{"formula": "SnSiO4", "sg": "Cmmm", "xc": "rigid-ion Morse (force field)", "unit cell volume [Å³]": 121.0, "number of formula units Z": 2, "volume per atom [Å³]": 10.08}
{"formula": "Al2CuSiO6", "sg": "P-3m1", "xc": "PBE+D3(BJ)", "cell volume V (Z = 1) [Å³]": 102.2}
{"formula": "Al2Fe3Nb3", "sg": "R-3m", "xc": "DFT-r2SCAN", "cell volume V (hexagonal axes) [Å³]": 1055, "number of formula units Z": 9}
{"formula": "NiLaSi", "sg": "P-6m2", "xc": "DFT-r2SCAN", "conventional cell volume (3 atoms) [Å³]": 61.77}
{"formula": "Heusler Pd2LiGe", "sg": "Fm-3m", "xc": "DFT-PBEsol", "unit cell volume (16 atoms) [Å³]": 216.1, "volume per atom [Å³]": 13.50}
{"formula": "HfAg2Se3", "sg": "Imm2", "xc": "MS-B86bl", "unit cell volume (Z = 2) [Å³]": 332.3}
{"formula": "NbS2H", "sg": "R3m", "xc": "r2SCAN+D3(BJ)", "volume of the unit cell (hexagonal axes, Z = 3) [Å³]": 179.0}
{"formula": "ordered Ba1.5Sr0.5Ag2Se3", "sg": "Cm", "xc": "DFT-PBEsol", "unit-cell volume (28 atoms) [Å³]": 744.3}
{"formula": "AlCoW2Nb4", "sg": "R-3m", "xc": "DFT-PBEsol", "cell volume (hexagonal axes) [Å³]": 383.2, "number of atoms in the cell": 24}
{"formula": "VTiSr2O6", "sg": "P4/mbm", "xc": "r2SCAN+U", "unit cell volume (20 atoms) [Å³]": 235.0}
{"formula": "Bi2S2Te", "sg": "I4/mmm", "xc": "HSEsol", "unit cell volume [Å³]": 264.4, "number of formula units Z": 2, "volume per atom [Å³]": 26.44}
{"formula": "ZrHfS2Se2", "sg": "P1", "xc": "r2SCAN+D3(BJ)", "cell volume V [Å³]": 143.7, "number of formula units Z": 1}
{"formula": "SnBeAg2Te4", "sg": "I-4", "xc": "r2SCAN+rVV10", "volume of the conventional unit cell [Å³]": 476.6, "number of formula units Z": 2}
{"formula": "CrMgK2F6", "sg": "I4/mmm", "xc": "DFT-PBE", "cell volume (20 atoms) [Å³]": 288.8, "volume per atom [Å³]": 14.44}
{"formula": "CaZn2Ga2N4", "sg": "Cm", "xc": "DFT-r2SCAN", "volume of the conventional unit cell (Z = 2) [Å³]": 219.3}
{"formula": "gamma-cuprous iodide", "sg": "F-43m", "xc": "PET-MAD-S 1.6 (machine-learned potential)", "unit cell volume (8 atoms) [Å³]": 217.2}
{"formula": "Ga2NAs", "sg": "P-4m2", "xc": "DFT-PBEsol", "conventional cell volume [Å³]": 133.1, "number of atoms in the cell": 8}
{"formula": "Zn5MgO6", "sg": "P-3m1", "xc": "DFT-HSE06", "conventional cell volume [Å³]": 116.2, "number of formula units Z": 1, "volume per atom [Å³]": 9.682}
{"formula": "Zr3Lu4O10SCl2", "sg": "Pm", "xc": "r2SCAN+rVV10", "cell volume V (40 atoms) [Å³]": 566.8}
{"formula": "Ir4Sr3Ge4", "sg": "I-43m", "xc": "DFT-r2SCAN", "volume of the unit cell [Å³]": 458.3, "number of formula units Z": 2}
{"formula": "AuIrMg2", "sg": "I4/mmm", "xc": "DFT-r2SCAN", "unit-cell volume [Å³]": 126.5, "number of atoms in the cell": 8}
{"formula": "AuAgF6", "sg": "P42/mcm", "xc": "r2SCAN+rVV10", "unit-cell volume [Å³]": 208.5, "number of formula units Z": 2, "volume per atom [Å³]": 13.03}
{"formula": "C2H7ClN4O4S", "sg": "P-1", "xc": "r2SCAN+D3(BJ)", "conventional cell volume [Å³]": 392.3, "number of formula units Z": 2}
{"formula": "AlNaS2", "sg": "C2/c", "xc": "MACE-MPA-0 (machine-learned potential)", "unit-cell volume (Z = 4) [Å³]": 358.1}